At the DFT-r2SCAN level, orthorhombic Cs2FeCrS4 (Imm2, no. 44) shows a unit cell volume of 507.0 Å³ and a number of formula units Z of 2.
At the DFT (LDA) level, tetragonal CSi2 (I-4m2, no. 119) shows a unit cell volume of 151.0 Å³ and a number of formula units Z of 4.
At the SevenNet-l3i5 (machine-learned potential) level, tetragonal TiTa3Nb2Ru6 (P4mm, no. 99) shows a unit cell volume (12 atoms) of 193.0 Å³.
At the DFT-PBEsol level, rhombohedral CoCuSn6 (R-3, no. 148) shows a unit cell volume (hexagonal axes) of 541.5 Å³ and a number of formula units Z of 3.
At the DFT-r2SCAN level, hexagonal Y2C (diyttrium carbide) (P6_3/mmc, no. 194) shows a unit cell volume (Z = 2) of 139.6 Å³.
According to DFT-r2SCAN, hexagonal TiRuB (P-62m, no. 189) has a unit cell volume (9 atoms) of 103.1 Å³.
At the DFT-r2SCAN level, orthorhombic Y3Ru2Ge2 (Pbcm, no. 57) shows a unit cell volume (28 atoms) of 578.2 Å³.
At the SevenNet-l3i5+D3(BJ) (machine-learned potential) level, tetragonal VF5 (vanadium pentafluoride) (P4/n, no. 85) shows a unit cell volume (12 atoms) of 173.5 Å³ and a volume per atom of 14.46 Å³.
At the r²SCAN+U level, tetragonal BaLaNiO4 (I4mm, no. 107) shows a unit cell volume of 194.6 Å³, a number of atoms in the cell of 14 and a volume per atom of 13.90 Å³.
At the MACE-MPA-0 (machine-learned potential) level, monoclinic MnCdZn2O4 (Pm, no. 6) shows a unit cell volume (Z = 1) of 111.3 Å³.
At the DFT (LDA) level, tetragonal Ag2HgGeS4 (I-42m, no. 121) shows a unit cell volume of 348.6 Å³, a number of atoms in the cell of 16 and a volume per atom of 21.79 Å³.
According to rVV10, cubic RhAg (Pm-3m, no. 221) has a unit cell volume of 33.03 Å³ and a number of atoms in the cell of 2.
At the DFT-r2SCAN level, hexagonal Hf5Ge3 (P6_3/mcm, no. 193) shows a unit cell volume of 303.5 Å³ and a number of atoms in the cell of 16.
At the PBEsol+D3 level, trigonal ordered GaSe0.75S0.25 (P3m1, no. 156) shows a unit cell volume of 184.9 Å³, a number of atoms in the cell of 8 and a volume per atom of 23.12 Å³.
At the DFT-r2SCAN level, tetragonal LaMgSi2 (I4_1/amd, no. 141) shows a unit cell volume (32 atoms) of 693.1 Å³.
At the DFT-r2SCAN level, cubic Sr2FeWO6 (strontium iron tungstate) (Fm-3m, no. 225) shows a unit cell volume (Z = 4) of 498.9 Å³.